{"compound": "YZrS", "space_group": "P4/nmm", "method": "DFT (r2SCAN)", "⟨q_Bader⟩(Y) [e]": 1.70, "⟨q_Bader⟩(Zr) [e]": -0.13, "⟨q_Bader⟩(S) [e]": -1.56}
{"compound": "BaCaTa2O7", "space_group": "Immm", "method": "DFT (r2SCAN)", "band-gap shift per unit pressure [meV/GPa]": 11.9, "calculated volume deformation potential of the band gap a_V [eV]": -1.59, "calculated logarithmic volume derivative of the minimum direct bandgap [eV]": -0.11, "B [GPa]": 133}
{"compound": "CrB-type YGe", "method": "DFT (r2SCAN)", "remark": "without LO-TO splitting", "highest Γ-point phonon frequency [cm-1]": 207}
{"compound": "TaPt", "space_group": "P4/nmm", "method": "PET-OMat-S (machine-learned potential)", "lowest optical-branch frequency at the BZ center (negative for an imaginary mode) [cm-1]": 102.8}
{"compound": "NiIrGaAl", "space_group": "P4mm", "method": "DFT (r2SCAN)", "imaginary part of the interband dielectric function at 0.5 eV": 52, "imaginary part of the interband dielectric function at 0.75 eV": 35, "imaginary part of the interband dielectric function at 1 eV": 21, "imaginary part of the interband dielectric function at 1.25 eV": 26, "imaginary part of the interband dielectric function at 1.5 eV": 23, "imaginary part of the interband dielectric function at 2 eV": 9.7}
{"compound": "VMnAl2", "space_group": "P4/mmm", "method": "DFT (LDA)", "N(E) within ~0.2 eV of E_F [states/eV per atom]": 0.666, "spin polarisation in the vicinity of the Fermi level [%]": -14.13, "polycrystalline shear modulus in the Voigt-Reuss-Hill approximation [GPa]": 79.66, "Young's modulus (Voigt–Reuss–Hill average) [GPa]": 205.0, "elastic constant C11 [GPa]": 317.8, "elastic constant C12 [GPa]": 58.55}
{"compound": "CaLa2Bi2", "space_group": "P4/mbm", "method": "r²SCAN+rVV10", "V_zz(Ca) [×10²¹ V/m²]": -0.87, "quadrupole asymmetry parameter for calcium": 0.00, "absolute value of eQV_zz/h at the calcium nucleus [MHz]": 0.856, "highest Ca NQR frequency [MHz]": 0.184, "V_zz(La) [×10²¹ V/m²]": -7.45, "quadrupole asymmetry parameter for lanthanum": 0.45}
{"compound": "SrMoSiO5", "space_group": "C2/c", "method": "r²SCAN+U", "Sr rms displacement from equilibrium along a, ⟨u_a²⟩^(1/2), at 298 K [Å]": 0.105, "square root of the b-axis mean-square displacement of Sr at 298 K [Å]": 0.067, "root-mean-square displacement of strontium along the c axis at 298 K [Å]": 0.146, "Mo rms displacement from equilibrium along a, ⟨u_a²⟩^(1/2), at 298 K [Å]": 0.061, "square root of the b-axis mean-square displacement of Mo at 298 K [Å]": 0.060, "root-mean-square displacement of molybdenum along the c axis at 298 K [Å]": 0.055}